First-principles data

Crystal & Symmetry & Method & Remark & Result \\
\hline
Cs2EuI4 & I4/mmm & r2SCAN+rVV10 shifted to the HSE06 gap & - & onset of direct absorption at 1 per μm 3.02 eV; calculated onset above band gap 0.01 eV; onset of direct absorption at 10 per μm 3.88 eV; direct absorption at 589 nm 0.00 per μm; efficiency of an ideal solar cell 0.5 μm thick by direct absorption 3.8 % \\
NpSrRbCl$_{6}$ & P$\bar{3}$1c & r2SCAN+rVV10 shifted to the HSE06 gap & - & onset of direct absorption at 1 per μm 5.17 eV; calculated onset above band gap 1.29 eV; onset of direct absorption at 10 per μm 5.26 eV; direct absorption at 589 nm 0.00 per μm; efficiency of an ideal solar cell 0.5 μm thick by direct absorption 0.0 % \\
Li$_{2}$Na$_{3}$IO$_{6}$ & C2/m & r2SCAN shifted to the HSE06 gap & - & onset of direct absorption at 1 per μm 4.98 eV; calculated onset above band gap 0.76 eV; onset of direct absorption at 10 per μm 5.53 eV; direct absorption at 589 nm 0.00 per μm; efficiency of an ideal solar cell 0.5 μm thick by direct absorption 0.0 % \\
C18H12N6O4Zn & C2 & r2SCAN+rVV10 shifted to the HSE06 gap & - & onset of direct absorption at 1 per μm 4.46 eV; calculated onset above band gap 0.07 eV; onset of direct absorption at 10 per μm 4.59 eV; direct absorption at 589 nm 0.00 per μm; efficiency of an ideal solar cell 0.5 μm thick by direct absorption 0.0 % \\
TiGdO$_{3}$Cl & C2/m & r2SCAN shifted to the HSE06 gap & - & onset of direct absorption at 1 per μm 4.96 eV; calculated onset above band gap 0.02 eV; onset of direct absorption at 10 per μm 5.34 eV; direct absorption at 589 nm 0.00 per μm; efficiency of an ideal solar cell 0.5 μm thick by direct absorption 0.0 % \\
MnCo$_{3}$Li$_{4}$O$_{8}$ & P$\bar{1}$ & r2SCAN+U shifted to the HSE06 gap & - & onset of direct absorption at 1 per μm 3.01 eV; calculated onset above band gap 0.19 eV; onset of direct absorption at 10 per μm 4.64 eV; direct absorption at 589 nm 0.00 per μm; efficiency of an ideal solar cell 0.5 μm thick by direct absorption 3.9 % \\
MgNaRbO$_{2}$ & C2/c & r2SCAN shifted to the HSE06 gap & - & onset of direct absorption at 1 per μm 4.39 eV; calculated onset above band gap 0.13 eV; onset of direct absorption at 10 per μm 5.32 eV; direct absorption at 589 nm 0.00 per μm; efficiency of an ideal solar cell 0.5 μm thick by direct absorption 0.0 % \\
VK$_{2}$RbF$_{5}$ & Immm & r2SCAN+U shifted to the HSE06 gap & - & onset of direct absorption at 1 per μm 4.46 eV; calculated onset above band gap 1.62 eV; direct absorption at 589 nm 0.00 per μm; efficiency of an ideal solar cell 0.5 μm thick by direct absorption 0.2 % \\
DyNi(SO4)(OH)3 & Pnma & r2SCAN+U shifted to the HSE06 gap & 4f levels left out & onset of direct absorption at 1 per μm 5.81 eV; calculated onset above band gap 0.12 eV; onset of direct absorption at 10 per μm 7.17 eV; direct absorption at 589 nm 0.00 per μm; efficiency of an ideal solar cell 0.5 μm thick by direct absorption 0.0 % \\
CaTlBrCl$_{2}$ & Cmcm & r2SCAN shifted to the HSE06 gap+SOC & - & onset of direct absorption at 1 per μm 4.49 eV; calculated onset above band gap 0.12 eV; onset of direct absorption at 10 per μm 4.86 eV; direct absorption at 589 nm 0.00 per μm; efficiency of an ideal solar cell 0.5 μm thick by direct absorption 0.0 % \\
Pu$_{2}$NaK$_{3}$O$_{6}$ & C2/c & r2SCAN shifted to the HSE06 gap & - & onset of direct absorption at 1 per μm 2.96 eV; calculated onset above band gap 0.21 eV; onset of direct absorption at 10 per μm 2.99 eV; direct absorption at 589 nm 0.00 per μm; efficiency of an ideal solar cell 0.5 μm thick by direct absorption 4.7 % \\
RaV$_{2}$P$_{4}$O$_{14}$ & P$\bar{1}$ & r2SCAN+U shifted to the HSE06 gap & - & onset of direct absorption at 1 per μm 3.30 eV; calculated onset above band gap 0.09 eV; onset of direct absorption at 10 per μm 5.42 eV; direct absorption at 589 nm 0.00 per μm; efficiency of an ideal solar cell 0.5 μm thick by direct absorption 1.7 % \\
PdMgCuF$_{6}$ & P4$_{2}$nm & r2SCAN shifted to the HSE06 gap & - & onset of direct absorption at 1 per μm 3.59 eV; calculated onset above band gap 0.17 eV; onset of direct absorption at 10 per μm 4.19 eV; direct absorption at 589 nm 0.00 per μm; efficiency of an ideal solar cell 0.5 μm thick by direct absorption 0.7 % \\
Rb2Ag2ZrSe2S2 & C2 & r2SCAN+rVV10 shifted to the HSE06 gap & - & onset of direct absorption at 1 per μm 3.20 eV; calculated onset above band gap 0.44 eV; onset of direct absorption at 10 per μm 3.56 eV; direct absorption at 589 nm 0.00 per μm; efficiency of an ideal solar cell 0.5 μm thick by direct absorption 2.3 % \\
BaSnSi2O6 & Cmcm & r2SCAN shifted to the HSE06 gap & - & onset of direct absorption at 1 per μm 4.99 eV; calculated onset above band gap 0.34 eV; onset of direct absorption at 10 per μm 5.00 eV; direct absorption at 589 nm 0.00 per μm; efficiency of an ideal solar cell 0.5 μm thick by direct absorption 0.0 % \\
WCrGaO$_{6}$ & P4$_{2}$nm & r2SCAN+U shifted to the HSE06 gap & - & onset of direct absorption at 1 per μm 3.25 eV; calculated onset above band gap 0.21 eV; onset of direct absorption at 10 per μm 4.00 eV; direct absorption at 589 nm 0.00 per μm; efficiency of an ideal solar cell 0.5 μm thick by direct absorption 2.8 % \\
Er$_{2}$OS$_{2}$ & P2$_{1}$/c & r2SCAN shifted to the HSE06 gap & 4f levels left out & onset of direct absorption at 1 per μm 3.76 eV; calculated onset above band gap 0.12 eV; onset of direct absorption at 10 per μm 4.17 eV; direct absorption at 589 nm 0.00 per μm; efficiency of an ideal solar cell 0.5 μm thick by direct absorption 0.4 % \\
Tl2CdZnF6 & P4/mmm & r2SCAN shifted to the HSE06 gap & - & onset of direct absorption at 1 per μm 5.19 eV; calculated onset above band gap 0.10 eV; onset of direct absorption at 10 per μm 5.50 eV; direct absorption at 589 nm 0.00 per μm; efficiency of an ideal solar cell 0.5 μm thick by direct absorption 0.0 % \\
RbPbPS4 & P212121 & r2SCAN+rVV10 shifted to the HSE06 gap & - & onset of direct absorption at 1 per μm 3.37 eV; calculated onset above band gap 0.16 eV; onset of direct absorption at 10 per μm 3.83 eV; direct absorption at 589 nm 0.00 per μm; efficiency of an ideal solar cell 0.5 μm thick by direct absorption 1.7 % \\
KLiMnI4 & I-4 & r2SCAN+U+rVV10 shifted to the HSE06 gap & - & onset of direct absorption at 1 per μm 4.12 eV; calculated onset above band gap 0.08 eV; onset of direct absorption at 10 per μm 4.78 eV; direct absorption at 589 nm 0.00 per μm; efficiency of an ideal solar cell 0.5 μm thick by direct absorption 0.0 % \\
GaScZn$_{3}$BaO$_{7}$ & P6$_{3}$mc & r2SCAN shifted to the HSE06 gap & - & onset of direct absorption at 1 per μm 4.18 eV; calculated onset above band gap 0.02 eV; onset of direct absorption at 10 per μm 5.24 eV; direct absorption at 589 nm 0.00 per μm; efficiency of an ideal solar cell 0.5 μm thick by direct absorption 0.0 % \\
VAlMgO$_{4}$ & Imma & r2SCAN+U shifted to the HSE06 gap & - & onset of direct absorption at 1 per μm 3.21 eV; calculated onset above band gap 0.21 eV; onset of direct absorption at 10 per μm 5.39 eV; direct absorption at 589 nm 0.00 per μm; efficiency of an ideal solar cell 0.5 μm thick by direct absorption 1.7 % \\
ZnO$_{2}$F$_{2}$ & P2/c & r2SCAN+rVV10 shifted to the HSE06 gap & - & onset of direct absorption at 1 per μm 4.83 eV; calculated onset above band gap 0.01 eV; onset of direct absorption at 10 per μm 4.85 eV; direct absorption at 589 nm 0.00 per μm; efficiency of an ideal solar cell 0.5 μm thick by direct absorption 0.0 % \\
Ag2PbCl4 & C2/m & r2SCAN+rVV10 shifted to the HSE06 gap & - & onset of direct absorption at 1 per μm 4.08 eV; calculated onset above band gap 0.17 eV; onset of direct absorption at 10 per μm 4.34 eV; direct absorption at 589 nm 0.00 per μm; efficiency of an ideal solar cell 0.5 μm thick by direct absorption 0.0 % \\